Simulation summary

With r2SCAN, we obtain for Y5Co2Au (I4/mcm) a hull distance of 36 meV atom⁻¹, a cohesive energy Ec of 4.47 eV/atom, a density of states at the Fermi level of 0.83 per eV per atom, a bare Sommerfeld coefficient of 15.60 mJ/(mol K²), a crystal density of 6.60 g cm⁻³ and a formation enthalpy with spin-orbit coupling of -0.304 eV/atom.
With PBEsol+DMFT, we obtain for Co2 Ge1 Nb1 (No. 225) a Sommerfeld coefficient γ of 26.400 mJ/(mol K²).
With r2SCAN, we obtain for MnRuIrAl (F-43m) a hull distance of 0.0 meV atom⁻¹, a cohesive energy Ec of 5.72 eV/atom, a density of states at the Fermi level of 0.49 per eV per atom, a bare Sommerfeld coefficient of 4.60 mJ/(mol K²), a crystal density of 11.61 g cm⁻³ and a formation enthalpy with spin-orbit coupling of -0.650 eV/atom.
Calculations on Ca1 Ir3 Si7 (No. 167) with r2SCAN yield a hull distance of 0.0 meV atom⁻¹, a cohesive energy Ec of 5.77 eV/atom, a density of states at the Fermi level of 0.24 per eV per atom, a bare Sommerfeld coefficient of 6.3 mJ/(mol K²), a crystal density of 8.10 g cm⁻³ and a formation enthalpy with spin-orbit coupling of -0.659 eV/atom.